Calculated properties

Formula & Symmetry & Theory & Remark & Total magnetic moment per atom [μB per atom] \\
\hline
Sr$_{3}$MgCo$_{2}$O$_{6}$ & C2 & HSE06 & not the ground state & 0.50 \\
BaNi$_{5}$Sn$_{2}$ & Immm & r2SCAN & - & 0.04 \\
K4CdNp3O12 & Im-3m & r²SCAN+U & - & 0.00 \\
ScRuAl & Imma & r2SCAN & - & 0.00 \\
Sr$_{2}$SnBi$_{2}$ & Cmc2$_{1}$ & LDA & - & 0.00 \\
RbIrF$_{6}$ & R-3m & HSE06 & - & 0.25 \\
CeCoSi$_{2}$ & Cmcm & r2SCAN & - & 0.00 \\
RaSnWO6 & P41 & r2SCAN & - & 0.00 \\
RbFeF$_{4}$ & Pbcm & r²SCAN+U & - & 0.00 \\
VFe$_{14}$Ga & Cmmm & r2SCAN & - & 2.12 \\
TiSn$_{2}$O$_{6}$ & P4$_{2}$/mnm & r2SCAN & - & 0.00 \\
BaCr2O4 & Pmmn & r²SCAN+U & - & 0.00 \\
Sr4LaMg5 & P4/mmm & r2SCAN & - & 0.03 \\
ZrCoGe$_{3}$ & Pbcm & r2SCAN & - & 0.00 \\
Ni$_6$Si$_4$Tb & P$\bar{6}$m2 & r2SCAN & 4f moments left out & 0.00 \\
TiAu$_{2}$ & I4/mmm & LDA & - & 0.00 \\
Mn$_{24}$Ni$_{5}$ & C2 & r2SCAN & - & 0.00 \\
AuGaZrO$_{4}$ & P2/c & r2SCAN & - & 0.00 \\
CsKRuF$_{6}$ & Cm & r2SCAN & - & 0.00 \\
Br$_6$K$_2$RbU & R3 & r²SCAN+U & - & 0.30 \\
LiFe(SeO3)2 & I-42d & r²SCAN+U & - & 0.00 \\
Na$_{4}$YTi$_{3}$Se$_{8}$ & R-3m & r2SCAN & the magnetic order is undecided & 0.19 \\
MgCrV(PO4)2F2 & P-1 & r²SCAN+U & - & 0.00 \\
La$_{2}$HfN$_{2}$S$_{2}$ & I4$_{1}$/acd & r2SCAN & - & 0.00 \\